LaAgSnSe3 [Cmcm] by r²SCAN+rVV10 → centroid of the occupied Sn 5s PDOS (E<sub>VBM</sub> = 0) -5.72 eV, per-atom electron population of the occupied Sn(5p) states 1.6, per-atom electron population of the occupied Se(4p) states 4.6, centroid of the occupied Se 4p PDOS (E<sub>VBM</sub> = 0) -2.23 eV
Fr<sub>2</sub>NaInAs<sub>2</sub> [#72] by r²SCAN+rVV10 → centroid of the occupied As 4p PDOS (E<sub>VBM</sub> = 0) -1.26 eV
K<sub>4</sub>La<sub>3</sub>BiS<sub>8</sub> [#166] by r²SCAN+rVV10 → centroid of the occupied Bi 6s PDOS (E<sub>VBM</sub> = 0) -9.31 eV, per-atom electron population of the occupied Bi(6p) states 2.1, per-atom electron population of the occupied S(3p) states 4.9, centroid of the occupied S 3p PDOS (E<sub>VBM</sub> = 0) -1.15 eV
BaPr2ZnS5 [I4/mcm] by r2SCAN → centroid of the occupied S 3p PDOS (E<sub>VBM</sub> = 0) -2.08 eV
KAc<sub>2</sub>I<sub>7</sub> [#65] by r²SCAN+rVV10 → centroid of the occupied I 5p PDOS (E<sub>VBM</sub> = 0) -1.67 eV
CsNd<sub>2</sub>Ag<sub>3</sub>Te<sub>5</sub> [#63] by r²SCAN+rVV10 → centroid of the occupied Te 5s PDOS (E<sub>VBM</sub> = 0) -10.98 eV, per-atom electron population of the occupied Te(5p) states 4.7, centroid of the occupied Te 5p PDOS (E<sub>VBM</sub> = 0) -2.36 eV
CsAuNpTe<sub>3</sub> [#63] by r²SCAN+rVV10 → centroid of the occupied Np 5f PDOS (E<sub>VBM</sub> = 0) -0.97 eV, per-atom electron population of the occupied Te(5s) states 1.7, centroid of the occupied Te 5s PDOS (E<sub>VBM</sub> = 0) -10.68 eV, per-atom electron population of the occupied Te(5p) states 4.5, centroid of the occupied Te 5p PDOS (E<sub>VBM</sub> = 0) -2.04 eV
KLaGeSe4 [P21] by r²SCAN+rVV10 → centroid of the occupied Ge 4s PDOS (E<sub>VBM</sub> = 0) -9.39 eV, per-atom electron population of the occupied Ge(4p) states 2.3, per-atom electron population of the occupied Se(4p) states 4.6, centroid of the occupied Se 4p PDOS (E<sub>VBM</sub> = 0) -1.81 eV
Li3CuNp2Se6 [C2/m] by r2SCAN → centroid of the occupied Se 4p PDOS (E<sub>VBM</sub> = 0) -2.57 eV
Li<sub>6</sub>AsS<sub>5</sub>At [#1] by r2SCAN → centroid of the occupied At 6p PDOS (E<sub>VBM</sub> = 0) -0.77 eV
CsGdMnSe<sub>3</sub> [#63] by r²SCAN+rVV10 → centroid of the occupied Mn 3d PDOS (E<sub>VBM</sub> = 0) -2.48 eV, per-atom electron population of the occupied Se(4p) states 4.9, centroid of the occupied Se 4p PDOS (E<sub>VBM</sub> = 0) -1.89 eV
LiAgThTe3 [Cmcm] by r²SCAN+rVV10 → centroid of the occupied Te 5s PDOS (E<sub>VBM</sub> = 0) -10.66 eV, per-atom electron population of the occupied Te(5p) states 4.6, centroid of the occupied Te 5p PDOS (E<sub>VBM</sub> = 0) -2.13 eV
K<sub>4</sub>SnCl<sub>6</sub> [#167] by r²SCAN+rVV10 → centroid of the occupied Cl 3p PDOS (E<sub>VBM</sub> = 0) -2.55 eV
AgSbCl6 [C2/m] by r²SCAN+rVV10 → centroid of the occupied Cl 3p PDOS (E<sub>VBM</sub> = 0) -2.70 eV
EuMg<sub>2</sub>Sb<sub>2</sub> [#164] by r²SCAN+rVV10 → centroid of the occupied Sb 5p PDOS (E<sub>VBM</sub> = 0) -2.85 eV
CsCeAuS3 [P21/m] by r²SCAN+rVV10 → centroid of the occupied Ce 4f PDOS (E<sub>VBM</sub> = 0) -1.05 eV, per-atom electron population of the occupied S(3p) states 4.6, centroid of the occupied S 3p PDOS (E<sub>VBM</sub> = 0) -2.15 eV
Pb<sub>2</sub>PdBr<sub>6</sub> [#14] by r²SCAN+rVV10 → centroid of the occupied Br 4p PDOS (E<sub>VBM</sub> = 0) -2.30 eV
Na2Ag2NpS4 [C2/m] by r2SCAN → centroid of the occupied S 3p PDOS (E<sub>VBM</sub> = 0) -2.41 eV
Cs<sub>2</sub>PoBr<sub>2</sub>Cl<sub>4</sub> [#139] by r²SCAN+rVV10 → centroid of the occupied Cl 3p PDOS (E<sub>VBM</sub> = 0) -1.77 eV
SnAtCl [#62] by r²SCAN+rVV10 → centroid of the occupied Cl 3p PDOS (E<sub>VBM</sub> = 0) -3.13 eV
Cu<sub>2</sub>HfTe<sub>3</sub> [#12] by r2SCAN → centroid of the occupied Te 5p PDOS (E<sub>VBM</sub> = 0) -3.34 eV
Rb<sub>2</sub>Ce<sub>2</sub>MgSe<sub>6</sub> [#12] by r²SCAN+rVV10 → centroid of the occupied Se 4p PDOS (E<sub>VBM</sub> = 0) -1.07 eV
K<sub>6</sub>Na<sub>3</sub>GaSb<sub>4</sub> [#194] by r²SCAN+rVV10 → centroid of the occupied Sb 5s PDOS (E<sub>VBM</sub> = 0) -7.93 eV, per-atom electron population of the occupied Sb(5p) states 4.5, centroid of the occupied Sb 5p PDOS (E<sub>VBM</sub> = 0) -0.88 eV
RbCaGaTe<sub>3</sub> [#63] by r²SCAN+rVV10 → centroid of the occupied Te 5s PDOS (E<sub>VBM</sub> = 0) -10.46 eV, per-atom electron population of the occupied Te(5p) states 4.8, centroid of the occupied Te 5p PDOS (E<sub>VBM</sub> = 0) -1.77 eV